DFT results

HfSiO4 [I41/amd, #141], (P_Si–P_Si) defect complex
functional: DFT-HSE06
remark: some electrons of P_Si–P_Si(-4) may be the host's own; P_Si–P_Si(-4) may not be converged
metastable (3-/4-) defect level above the top of the valence band: 6.19 eV
metastable (3-/4-) defect level below the bottom of the conduction band: 1.05 eV

m-ZrO2, (Ta_Zr–V_O) defect complex
functional: DFT-HSE06
metastable (-/2-) defect level above the top of the valence band: 5.17 eV
metastable (2-/3-) defect level above the top of the valence band: 5.17 eV

ZrSiO4 [I41/amd], vacancy of O next to a vacancy of O
functional: DFT-HSE06
metastable (4+/3+) defect level above the top of the valence band: 4.15 eV
metastable (4+/3+) defect level below the bottom of the conduction band: 2.30 eV
metastable (3+/2+) defect level above the top of the valence band: 2.69 eV
metastable (3+/2+) defect level below the bottom of the conduction band: 3.76 eV
metastable (2+/+) defect level above the top of the valence band: 3.33 eV
metastable (2+/+) defect level below the bottom of the conduction band: 3.12 eV

zinc-blende InP [F-43m], vacancy of In next to a vacancy of P
functional: DFT-r2SCAN
metastable (0/-) defect level above the top of the valence band: 0.80 eV
metastable (-/2-) defect level above the top of the valence band: 0.46 eV

A-type La2O3, (Zr_La–O_i) defect complex
functional: DFT-r2SCAN
metastable (+/0) defect level above the top of the valence band: 1.52 eV
metastable (0/-) defect level above the top of the valence band: 0.75 eV
metastable (-/2-) defect level above the top of the valence band: 4.32 eV

alpha-quartz SiO2 [P3221, #154], (Mg_Si–Cu_i) defect complex
functional: DFT-HSE06
remark: the host may rearrange around Mg_Si–Cu_i(-3); Mg_Si–Cu_i(-3) may not be converged; Mg_Si–Cu_i can rearrange into a lower defect
metastable (2-/3-) defect level above the top of the valence band: 7.08 eV
metastable (2-/3-) defect level below the bottom of the conduction band: 0.70 eV

theta-Al2O3, point defect H_i
functional: DFT-r2SCAN
metastable (+/0) defect level above the top of the valence band: 4.41 eV
metastable (0/-) defect level above the top of the valence band: 2.51 eV

bixbyite In2O3 [Ia-3, #206], (C_O–Ge_In) defect complex
functional: DFT-r2SCAN
remark: the host may rearrange around C_O–Ge_In(+7); C_O–Ge_In(+7) may not be converged
metastable (7+/6+) defect level above the top of the valence band: 0.19 eV

rutile SnO2, point defect V_Sn
functional: DFT-r2SCAN
remark: the host may rearrange around v_Sn(-1); v_Sn can rearrange into a lower defect
metastable (-/2-) defect level above the top of the valence band: 1.22 eV

ZrHfO4 [Pc, #7], (Ta_Hf–V_O) defect complex, atomically ordered alloy
functional: PBE0
metastable (3-/4-) defect level above the top of the valence band: 5.95 eV

m-HfO2, (Sn_Hf–W_Hf) defect complex
functional: DFT-r2SCAN
metastable (0/-) defect level above the top of the valence band: 3.90 eV
metastable (-/2-) defect level above the top of the valence band: 3.63 eV